First-principles data

Crystal & Space group & Functional & Remark & Result \\
\hline
Mo$_2$Mn$_6$C$_3$ & P-3m1, trigonal & r²SCAN & - & unit cell volume 136.2 Å³; number of atoms in the cell 11 \\
Cd$_5$S$_3$Se$_2$ & R3m, rhombohedral & PBEsol & - & unit cell volume (hexagonal axes) 784.0 Å³; number of formula units Z 3; volume per atom 26.13 Å³ \\
CsNa2VO4 & I-42m & PET-MAD-S 1.6 (machine-learned potential) & - & unit cell volume (16 atoms) 266.0 Å³; volume per atom 16.63 Å³ \\
KTe$_3$ & C2/m, monoclinic & LDA & - & unit cell volume (16 atoms) 605.8 Å³ \\
Cd3Pb2Se4Te & R3m & PBEsol & - & unit cell volume (hexagonal axes) 992.4 Å³; number of atoms in the cell 30; volume per atom 33.08 Å³ \\
GaAlO3 & R32 & PBEsol & - & unit cell volume (hexagonal axes) 278.4 Å³; number of formula units Z 6 \\
SnMoS$_4$ & P-6m2, hexagonal & LDA & - & unit cell volume 113.2 Å³; number of formula units Z 1; volume per atom 18.86 Å³ \\
Sc$_3$Ge$_4$ & Cmcm, orthorhombic & r²SCAN+rVV10 & - & unit cell volume 525.8 Å³; number of formula units Z 4 \\
Ga$_2$SSe$_2$ & Cm, monoclinic & LDA & - & unit cell volume (10 atoms) 224.5 Å³; volume per atom 22.45 Å³ \\
LaSc$_3$As$_4$Te$_4$ & Pm, monoclinic & r²SCAN & - & unit cell volume (12 atoms) 290.7 Å³ \\
rhombohedral potassium iodate & R3m, rhombohedral & RPBE & it relaxed far from the starting structure & unit cell volume (hexagonal axes) 333.9 Å³; number of formula units Z 3 \\
rock-salt lead(II) telluride & - & PBE & - & unit cell volume (8 atoms) 281.6 Å³; volume per atom 35.19 Å³ \\
InBi$_5$S$_2$Se$_2$Te$_5$ & Cm, monoclinic & r²SCAN+D3(BJ) & - & unit cell volume 951.9 Å³; number of atoms in the cell 30 \\
Pd$_3$CoAg$_2$ & P4/mmm, tetragonal & EAM (force field) & - & unit cell volume 89.39 Å³; number of atoms in the cell 6 \\
Cu$_3$Au$_2$Si & Cm, monoclinic & r²SCAN & - & unit cell volume 168.8 Å³; number of formula units Z 2 \\
Ta$_2$NbC$_2$Si & I4mm, tetragonal & PBEsol & - & unit cell volume 166.0 Å³; number of formula units Z 2 \\